First-principles data

When Cu2Mg7O9 in P-1 (evaluated at temperature T = 300 K) is calculated with r²SCAN, the median free path (heat carriers) is 44 nm, the median speed (heat carriers) is 4.6 km/s and the median lifetime (heat carriers) is 8.6 ps.
When CuK6O8Si2 in P-1 (evaluated at temperature T = 300 K) is calculated with r²SCAN, the median free path (heat carriers) is 9.6 nm, the median speed (heat carriers) is 2.4 km/s and the median lifetime (heat carriers) is 3.3 ps.
When Ac4O2S3F2 in P-3m1 (at 600 K) is calculated with r²SCAN, the median free path (heat carriers) is 11 nm, the median speed (heat carriers) is 2.2 km/s and the median lifetime (heat carriers) is 5.7 ps.
When gamma-N5P3 (evaluated at temperature T = 300 K) is calculated with r²SCAN, the median free path (heat carriers) is 120 nm, the median speed (heat carriers) is 6.2 km/s and the median lifetime (heat carriers) is 13 ps.
We ran r²SCAN on CrO4Sr in I41/a (evaluated at temperature T = 600 K) and found that its median free path (heat carriers) is 3.4 nm, its median speed (heat carriers) is 2.4 km/s and its median lifetime (heat carriers) is 1.4 ps.
We ran r²SCAN on Cu2O4Zn in R3m (evaluated at temperature T = 300 K) and found that its median free path (heat carriers) is 110 nm, its median speed (heat carriers) is 3.2 km/s and its median lifetime (heat carriers) is 28 ps.
We ran r²SCAN on ordered inverse spinel Ga2MgO4 in P4122 (evaluated at temperature T = 300 K) and found that its median free path (heat carriers) is 250 nm, its median speed (heat carriers) is 4.6 km/s and its median lifetime (heat carriers) is 43 ps.
We ran r²SCAN on tetragonal F2Zn (evaluated at temperature T = 300 K) and found that its median free path (heat carriers) is 12 nm, its median speed (heat carriers) is 2.7 km/s and its median lifetime (heat carriers) is 4.0 ps.
When NaErS2 in R-3m (at 600 K) is calculated with r²SCAN, the median free path (heat carriers) is 9.2 nm, the median speed (heat carriers) is 2.3 km/s and the median lifetime (heat carriers) is 4.1 ps.
We ran r²SCAN on BaCuO2 in Cmcm (evaluated at temperature T = 600 K) and found that its median free path (heat carriers) is 17 nm, its median speed (heat carriers) is 2.5 km/s and its median lifetime (heat carriers) is 6.9 ps.
When Ta2O5 in Cm (at 600 K) is calculated with r²SCAN, the median free path (heat carriers) is 6.4 nm, the median speed (heat carriers) is 2.5 km/s and the median lifetime (heat carriers) is 2.4 ps.
When ordered Ba0.25Sr0.25Ca0.5Te in P2/m (evaluated at temperature T = 600 K) is calculated with r²SCAN+rVV10, the median free path (heat carriers) is 17 nm, the median speed (heat carriers) is 1.8 km/s and the median lifetime (heat carriers) is 8.3 ps.